First-principles data

hybrid DFT (HSE06) predicts that triclinic RuP3 in No. 2 has an ion-clamped dielectric constant of 14.0, a refractive index n of 3.75, a n_max − n_min of 0.172, a sub-bandgap reflectance of 0.335 and a clamped-ion polarisability of 11.9 Å³ per formula unit.
DFT (r2SCAN) predicts that rhombohedral AgRhS2 in No. 166 has an ion-clamped dielectric constant of 11.9, an ionic contribution to the dielectric constant of 0.23, a refractive index n of 3.45, a n_max − n_min of 0.122, a sub-bandgap reflectance of 0.303 and a clamped-ion polarisability of 14.5 Å³ per formula unit.
hybrid DFT (HSE06) predicts that tetragonal MgAl2SiN4 in No. 121 has an ion-clamped dielectric constant of 4.15, a refractive index n of 2.04, a n_max − n_min of 0.033, a sub-bandgap reflectance of 0.116 and a clamped-ion polarisability of 10.3 Å³ per formula unit.
r2SCAN and r2SCAN+rVV10 gives hexagonal SrCaP2 in No. 189 an ion-clamped dielectric constant of 6.88, an ionic contribution to the dielectric constant of 4.36, a refractive index n of 2.62, a n_max − n_min of 0.517, a sub-bandgap reflectance of 0.201 and a clamped-ion polarisability of 16.4 Å³ per formula unit.
hybrid DFT (HSE06) predicts that rhombohedral LaMoN3 in No. 161 has an ion-clamped dielectric constant of 10.5, a refractive index n of 3.24, a n_max − n_min of 0.580, a sub-bandgap reflectance of 0.279 and a clamped-ion polarisability of 11.9 Å³ per formula unit.
hybrid DFT (HSE06) predicts that cubic LiRhO2 in No. 227 has an ion-clamped dielectric constant of 5.28, a refractive index n of 2.30, a n_max − n_min of 0.000, a sub-bandgap reflectance of 0.155 and a clamped-ion polarisability of 5.35 Å³ per formula unit.
r2SCAN+U and PBEsol+U gives Ti2VO5 in C2/c an ion-clamped dielectric constant of 11.9, an ionic contribution to the dielectric constant of 22.8, a refractive index n of 3.44, a n_max − n_min of 0.778, a sub-bandgap reflectance of 0.302 and a clamped-ion polarisability of 16.0 Å³ per formula unit.
hybrid DFT (HSE06) predicts that La2GaSbO7 in Imma has an ion-clamped dielectric constant of 4.04, a refractive index n of 2.01, a n_max − n_min of 0.032, a sub-bandgap reflectance of 0.113 and a clamped-ion polarisability of 17.6 Å³ per formula unit.